Simulation summary

r2SCAN+U run on FrCuNiF6 in Imma finished: Cu spin moment magnitude (with SOC) = 1.17 μB, Ni spin moment magnitude (with SOC) = 1.63 μB
r2SCAN run on ErZn3 in Pnma, no. 62 finished: single-crystal elastic constant C44 = 47.3 GPa, single-crystal elastic constant C55 = 50.9 GPa, single-crystal elastic constant C66 = 66.0 GPa
rVV10 run on ZrGaAl2 in I4/mmm, at 20 GPa (remark: without LO-TO splitting) finished: maximum zone-center phonon frequency (no LO-TO splitting) = 367 cm⁻¹
r2SCAN+rVV10 run on BaGaSb in P3m1, no. 156, at 600 K finished: κ_lat (a axis) = 3.0 W/(m K), lattice contribution to the b-axis thermal conductivity = 3.0 W/(m K), κph ∥ c = 2.5 W/(m K)
PBEsol run on InSnSb in P63mc finished: second-order elastic constant C44 = 29.78 GPa, Poisson's ratio from the Hill-averaged bulk and shear moduli = 0.294, polycrystalline longitudinal sound velocity = 3.117 km/s, isotropic aggregate VS = 1.684 km/s, Debye temperature from elastic wave velocities = 182.4 K
r2SCAN run on CaBePu2N4 in Cmcm, no. 63 finished: formation energy per atom = -1.35 eV atom⁻¹
r2SCAN run on NiAuGe2 in P-3m1 finished: DOS(EF) (with SOC) = 0.41 per eV per atom
r2SCAN run on WMo3 in Fm-3m, no. 225 finished: DOS(EF) (with SOC) = 0.50 per eV per atom
r2SCAN+rVV10 run on Fm-3m NdS(100) on Pm-3m KNiF3(100) finished: closest atomic contact across the interface = 2.36 Å, potential step due to the interface dipole = -0.79 eV
r2SCAN run on V3InC2 in P63/mmc, no. 194 finished: minimum vanadium–carbon bond distance d_min = 1.99 Å, minimum vanadium–indium bond distance d_min = 2.92 Å
r2SCAN run on CsBa(CO3)F in P-6m2, no. 187 finished: minimum carbon–oxygen bond distance d_min = 1.29 Å, minimum barium–fluorine bond distance d_min = 2.57 Å, minimum cesium–oxygen bond distance d_min = 3.22 Å
r2SCAN+rVV10 run on amorphous Sn8As50Sb12Te30 (remark: a learned potential made the glass; this method failed its lab check; its conductivities tend to be low) finished: thermal conductivity at 300 K from Allen-Feldman theory = 0.152 W/(m K), heat diffusivity at 300 K = 0.114 mm²/s
HSE06 run on LaPuBr6 in R-3, no. 148 finished: theoretical band gap Eg = 3.31 eV
r2SCAN run on MgBeZn2O4 in I-42m, no. 121, neutral Be antisite on the Mg site, 40-atom cell finished: avg. 1NN radial relaxation around the defect (+ outward, − inward) = -0.239 Å, maximum change in position of a host atom = 0.239 Å
r2SCAN run on amorphous Si0.89Al0.11O0.205N1.16 (remark: a learned potential made the glass) finished: static relative permittivity = 8.324
r2SCAN run on CaHf2Ir2 in I4/mmm, no. 139 finished: single-crystal elastic constant C11 = 159 GPa, single-crystal elastic constant C12 = 122 GPa, single-crystal elastic constant C13 = 101 GPa, single-crystal elastic constant C33 = 202 GPa, single-crystal elastic constant C44 = 30.7 GPa, single-crystal elastic constant C66 = 56.0 GPa